We ran DFT (PBEsol) on AuCs5AsP [No. 166] (R-3m ordered phase, 0% dissimilar pairs) and found that its formation energy is -0.4 eV per atom.

We ran PBEsol+DMFT on NiSbO4 [No. 109] (same cell size and shape as NiPO4) and found that its largest screened d-shell local moment in the paramagnetic phase is 0.685 μB, its largest unscreened (instantaneous) d-shell local moment is 1.327 μB and its quasiparticle mass enhancement factor m*/mb is 2.782.